Calculated properties

crystal; symmetry; system; method; remark; result
titania(B); -; Ni-on-Ti substitution (NiTi), Wyckoff position 4i (0.1, 0, 0.21); r²SCAN with HSE06 band edges; -; "number of unpaired electrons (q = +3) 1; number of unpaired electrons (q = +2) 0.00; number of unpaired electrons (q = 0) 0.00; number of unpaired electrons (q = -1) 1; number of unpaired electrons (q = -2) 2"
GeSi3O8; P3221; N on O's site, site 6c at 0.06 0.85 0.56; r²SCAN with HSE06 band edges; further charges may be stable; "number of unpaired electrons (q = 0) 1; number of unpaired electrons (q = -1) 0.00"
BaSrMgSi₂O₇; P2₁; O vacancy (VO), Wyckoff position 2a (0.24, 0.69, 0.13); r²SCAN with HSE06 band edges; further charges may be stable; "number of unpaired electrons (q = +2) 0.00; number of unpaired electrons (q = +1) 1; number of unpaired electrons (q = 0) 0.00"
α-dibismuth trimolybdenum dodecaoxide; -; interstitial O (Oᵢ); r²SCAN with HSE06 band edges; further charges may be stable; "number of unpaired electrons (q = +2) 2; number of unpaired electrons (q = +1) 1; number of unpaired electrons (q = 0) 0.00; number of unpaired electrons (q = -2) 0.00"
ordered Ba₁.₅Sr₀.₅ZnWO₆; R3m; F-on-O substitution (FO), 9b position, fractional coordinates 0.17, 0.83, 0.58; r²SCAN with HSE06 band edges; further charges may be stable; "number of unpaired electrons (q = +1) 0.00; number of unpaired electrons (q = 0) 1"
SnTe₃O₈; Ia3̄; Sn-on-Te antisite defect (SnTe); r²SCAN with HSE06 band edges; further charges may be stable; "number of unpaired electrons (q = 0) 0.00; number of unpaired electrons (q = -1) 1; number of unpaired electrons (q = -2) 0.00"
ordered Cd₀.₅Zn₀.₅S; Pna2₁; N-on-S substitution (NS), Wyckoff position 4a (0.07, 0.61, 0.64); r²SCAN with HSE06 band edges; further charges may be stable; "number of unpaired electrons (q = +2) 1; number of unpaired electrons (q = 0) 1; number of unpaired electrons (q = -1) 0.00"
CsNbB₂O₆; Pmn2₁; Si-on-B substitution (SiB); r²SCAN with HSE06 band edges; -; "number of unpaired electrons (q = +1) 0.00; number of unpaired electrons (q = 0) 1; number of unpaired electrons (q = -1) 0.00"
bismuth zinc vanadium oxide (BiZn₂VO₆); P1̄; F-on-O substitution (F_O), Wyckoff position 2i (0.36, 0.19, 0.49); r²SCAN with HSE06 band edges; further charges may be stable; "number of unpaired electrons (q = +1) 0.00; number of unpaired electrons (q = 0) 1"
C10H14Cu2I2N4Se2; P21/c; H vacancy, site 4e at 0.42 0.17 0.08; r²SCAN+rVV10 with HSE06 band edges; further charges may be stable; "number of unpaired electrons (q = 0) 1; number of unpaired electrons (q = -1) 0.00"
BaPdTeO₆; P312; O vacancy (VO); r²SCAN with HSE06 band edges; -; "number of unpaired electrons (q = +2) 0.00; number of unpaired electrons (q = +1) 1; number of unpaired electrons (q = 0) 0.00; number of unpaired electrons (q = -1) 1; number of unpaired electrons (q = -2) 0.00"
CuAu-I ordered In₀.₅Ga₀.₅As; P4̄m2; interstitial As (Asᵢ); r²SCAN+rVV10 with HSE06 band edges; -; "number of unpaired electrons (q = +1) 0.00; number of unpaired electrons (q = 0) 1"